At the r²SCAN level, tetragonal Sc5Rh4Pt (P4/mmm) shows an energy above hull of 10 meV/atom, a cohesive energy of 5.87 eV/atom, a states at Fermi level of 0.41 per eV per atom, an unenhanced Sommerfeld coefficient of 9.6 mJ/(mol K²), a density of 8.23 g/cm³ and a formation energy with spin-orbit coupling of -1.107 eV/atom.
According to r²SCAN, monoclinic ZnTiNb2O8 (P2) has a vibrational entropy (50 K) of 12 J/(mol K), a vibrational entropy (100 K) of 50 J/(mol K), a vibrational entropy (200 K) of 142 J/(mol K), a vibrational entropy (298 K) of 222 J/(mol K), a vibrational entropy (600 K) of 401 J/(mol K) and a vibrational entropy (1000 K) of 546 J/(mol K).
According to r²SCAN, Pt2RhIn (I-4m2) has an energy above hull of 78 meV/atom, a cohesive energy of 5.11 eV/atom, a states at Fermi level of 1.00 per eV per atom, an unenhanced Sommerfeld coefficient of 9.48 mJ/(mol K²), a density of 15.84 g/cm³ and a formation energy with spin-orbit coupling of -0.296 eV/atom.
At the PBEsol+DMFT level, tetragonal Ir3Co (I4/mmm) (-1% uniaxial deformation along [001]) shows an electronic heat capacity coefficient γ of 15.424 mJ/(mol K²).